| Compound | Symmetry | Case | Method | E_surf [J/m^2] |
|---|---|---|---|---|
| half-Heusler CdLiAs(110) surface | F-43m | - | r2SCAN+rVV10 | 0.70 |
| La3PbO | Pm-3m | (100) surface | r2SCAN+rVV10 | 0.96 |